DFT results

YKTe2 (#166), holes by r2SCAN+SOC => thermopower S with 1e+18 carriers/cm³ at 900 K 568 μV/K, thermopower S with 1e+19 carriers/cm³ at 900 K 373 μV/K, thermopower S with 1e+20 carriers/cm³ at 900 K 191 μV/K, thermopower S with 1e+21 carriers/cm³ at 900 K 73 μV/K
FeWO4 (Pbcn) by r2SCAN+U => energy above the convex hull 41 meV/atom, volumetric mass density 7.39 g/cm^3 [experiment: FeWO4 (ferberite, P2/c): density = 7.51 g/cm³ (natural mineral)]